First-principles data

- RbCdNpTe3 (P21/m): r2SCAN+rVV10 other spins edge below the valence band top 0.95 eV, other spins edge above the conduction band bottom 0.26 eV
- triclinic Na3Bi2MnSe6 (P-1, triclinic): r2SCAN+rVV10 other spins edge below the valence band top 0.07 eV, other spins edge above the conduction band bottom 1.62 eV
- triclinic CsCuCoBr5 (P-1, triclinic): r2SCAN+U+rVV10 other spins edge below the valence band top 0.23 eV, other spins edge above the conduction band bottom 1.97 eV
- triclinic C12H22CoO6 (P-1, triclinic): r2SCAN+rVV10 other spins edge below the valence band top 0.40 eV, other spins edge above the conduction band bottom 0.28 eV
- monoclinic MnN2F2 (C2/m, monoclinic): r2SCAN+rVV10 other spins edge below the valence band top 3.87 eV, other spins edge above the conduction band bottom 0.01 eV
- monoclinic Cs3NpCl6 (C2/m, monoclinic): r2SCAN+U other spins edge below the valence band top 2.41 eV, other spins edge above the conduction band bottom 0.44 eV
- tetragonal Tl2PbNpF8 (I-4m2, tetragonal): r2SCAN+U other spins edge below the valence band top 0.35 eV, other spins edge above the conduction band bottom 0.98 eV
- trigonal CsRbIrF6 (P312, trigonal): r²SCAN other spins edge below the valence band top 0.29 eV, other spins edge above the conduction band bottom 2.73 eV